Calculated properties

1. ordered Mg0.25Cd0.75O in Pmmm, vanadium substituting for Mg: r2SCAN with HSE06 band edges (remark: further charges may be stable; Its formation energy is below zero at every Fermi level, so either the crystal takes up this defect in bulk, or a competing phase that would limit it isn't listed) zero-phonon line energy E_ZPL for capture of a hole by the defect with charge +2 0.84 eV, Franck–Condon shift for hole capture at charge +2 0.67 eV, average phonon energy for hole capture in charge state +2 53 meV, lower bound on the electron–phonon coupling strength (Huang–Rhys S) for hole capture at defect charge +2 12.5, classical barrier for nonradiative hole capture in charge state +2 0.01 eV
2. CaZnSi3O8 in P-1: DFT (r2SCAN) electron Fröhlich parameter α_e 2.27, binding energy of the electron polaron 162 meV, polaronic electron mass 0.77 m₀, hole Fröhlich coupling constant 9.27, effective longitudinal optical phonon frequency 70 meV
3. LiSbTe2 in R-3m: evGW0@PBEsol calculated band-gap energy 1.15 eV
4. NaBeSb in P63/mmc: hybrid DFT (HSE06) calculated band-gap energy 1.48 eV
5. antiperovskite La3InN in Pm-3m: DFT-PBEsol average DOS within approximately ±0.4 eV of the Fermi level 0.568 states/eV per atom, shear modulus (VRH average) 45.64 GPa, E_VRH 113.1 GPa, C11 143.0 GPa, C12 36.73 GPa, C44 41.21 GPa
6. Nd2Fe15Co2 in R-3m: DFT (r2SCAN) bulk elastic modulus 131 GPa
7. ordered GaAs0.875P0.125 in F-43m: r2SCAN with HSE06 band edges p-type Fermi-level pinning energy relative to the valence band maximum -0.78 eV, E_C − E_F at the n-type dopability limit -0.21 eV
8. La2Fe25P12 in Pbam: DFT (r2SCAN) resistivity × MFP, worst axis 96.5 ×10⁻¹⁶ Ω m², degree of spin polarization of the current 32 %
9. CaB2S4 in Cccm, free holes: r2SCAN+SOC max. power factor/τ (T = 300 K) 15 ×10¹⁰ W/(m K² s), max. power factor/τ (T = 600 K) 37 ×10¹⁰ W/(m K² s), max. power factor/τ (T = 900 K) 57 ×10¹⁰ W/(m K² s)
10. Na2UTe3 in C2/m: r2SCAN+rVV10 uranium 6d density of states at the Fermi energy per eV per uranium atom 0.056, uranium 5f density of states at the Fermi energy per eV per uranium atom 0.86, tellurium 5s density of states at the Fermi energy per eV per tellurium atom 0.004, tellurium 5p density of states at the Fermi energy per eV per tellurium atom 0.065
11. Cs2HfSe3 in Cmcm: hybrid DFT (HSE06) calculated band-gap energy 2.37 eV
12. Au2Ag3 in C2/m: HSE12s (remark: without LO-TO splitting) maximum zone-center phonon frequency (no LO-TO splitting) 142 1/cm
13. Mn2TiTe4 in C2/m: r2SCAN+SOC Ti orbital moment for magnetization along [0.41 0 1] -0.023 μB
14. Hf3Zr3In in P63/m: r2SCAN+rVV10 average DOS within approximately ±0.4 eV of the Fermi level 0.927 states/eV per atom
15. LaY2Bi2 in P4/mbm: r2SCAN+rVV10 elastic shear modulus 37.7 GPa, Young's modulus 93.0 GPa, lateral contraction ratio ν 0.23, density 7.90 g cm⁻³, bulk modulus of elasticity 58.1 GPa, universal elastic anisotropy index 0.07
16. Y5Rh2Au in I4/mcm: DFT (r2SCAN) cell volume per atom 24.3 Å^3/atom
17. ScInN2 in I41/amd: DFT (r2SCAN) formation energy from the elements -1.00 eV atom⁻¹
18. 1L-HfSe2 in contact with Ru(10-11): r2SCAN+rVV10 with HSE06 band edges (remark: the sheet didn't stay whole; this method failed a lab check: a barrier's change between two contacts, against spectra) Φ_Bn 0.613 eV, Φ_Bp 0.523 eV
19. La4Si2O7Se3 in I41/amd, N substituting for O, 8e position (0, 0.25, 0.14), grown under conditions most conducive to this defect: r2SCAN with HSE06 band edges formation energy in the -1 charge state with the Fermi level at the valence band maximum 1.88 eV
20. AgNb3O8 in Ibam, Nb on Ag's site: r2SCAN with HSE06 band edges (remark: further charges may be stable) (+4/+3) level relative to the valence band maximum 2.36 eV, (+4/+3) level's depth below the conduction band minimum 0.68 eV
21. amorphous Al–Mg–Si–O (28 at.% Al, 9.5 at.% Mg, 3.7 at.% Si and 58.8 at.% O): r2SCAN+rVV10 (remark: a learned potential made the glass) high-frequency dielectric constant 2.75, static dielectric constant ε_0 8.47
22. Zr6Co4AgAu in I4/mmm, +1% uniaxial strain parallel to [001]: r2SCAN-L average DOS within approximately ±0.4 eV of the Fermi level 1.162 states/eV per atom
23. La2FeIr4Sn3 in P-4m2, with the lattice vectors of La2FeIr4Ge3: DFT-PBEsol total magnetic moment per atom 0.23 μB per atom
24. AgSeO4 in P-1: DFT (r2SCAN) elastic stiffness constant C11 49.8 GPa, elastic stiffness constant C12 14.9 GPa, elastic stiffness constant C13 32.2 GPa, elastic stiffness constant C22 45.6 GPa, elastic stiffness constant C23 30.4 GPa, elastic stiffness constant C33 47.9 GPa
25. wolframite-type MgMoO4, interstitial H: DD-RSH-CAM (remark: further charges may be stable) (+1/0) level relative to the valence band maximum 3.86 eV, (+1/0) level's depth below the conduction band minimum 1.19 eV
26. Ba2Au4GeSi3 in P-4m2: DFT (r2SCAN) EFG tensor eigenvalue V_zz for Ba 3.33 ×10²¹ V/m², EFG asymmetry parameter η at the Ba site 0.19, magnitude of the Ba quadrupole coupling constant 19.0 MHz, Ba NQR frequency ν_NQR (highest line) 9.55 MHz, EFG tensor eigenvalue V_zz for Ge -10.3 ×10²¹ V/m², EFG asymmetry parameter η at the Ge site 0.00
27. SrMgAg2In2 in P-3m1: DFT (r2SCAN) bulk elastic modulus 49 GPa
28. BeB12C2(0001) in R-3m, outermost layer 3 B, subsurface C, from the bulk band edges: DFT (r2SCAN) surface EA 4.95 eV
29. amorphous AgGeTeSe (atomic ratio Ag:Ge:Te:Se = 18:27:30:25): r2SCAN+rVV10 (remark: a learned potential made the glass) harmonic specific heat at 500 K 0.254 J g⁻¹ K⁻¹, harmonic specific heat at 600 K 0.255 J g⁻¹ K⁻¹
30. CdAl4As4Se in R3m, interstitial H: r2SCAN with HSE06 band edges (+1/-1) level relative to the valence band maximum 1.13 eV, (+1/-1) level's depth below the conduction band minimum 1.11 eV
31. Ti2PdN in P63/mmc: DFT (r2SCAN) ε_2 at 3 eV excluding the intraband (Drude) term 16, ε_2 at 5 eV excluding the intraband (Drude) term 9.7
32. RbGdS2 in R-3m: r2SCAN+rVV10 energy above the convex hull 0.0 meV per atom, energy of cohesion 4.96 eV atom⁻¹, density 4.62 g cm⁻³